Calculated properties

At the DFT-r2SCAN level, Mg3P2 in P4_2/nmc (at 300 K) shows a lattice contribution to the thermal conductivity of 4.9 W/(m·K), a monoisotopic lattice thermal conductivity of 5.0 W/(m·K), a lattice thermal conductivity at a grain size of 100 nm of 3.1 W/(m·K), a lattice contribution to the thermal diffusivity of 2.9 mm²/s, a volumetric heat capacity at constant volume of 1.68 MJ/(m³ K) and an anharmonic phonon line width in % of frequency (heat-capacity-weighted average) of 1.6.
At the DFT-r2SCAN level, AgSnO(PO4) in C2/c (at 300 K) shows a lattice thermal conductivity along the a axis of 2.3 W/(m·K), a LTC along the b-axis of 2.4 W/(m·K) and a c-axis lattice thermal conductivity of 2.3 W/(m·K).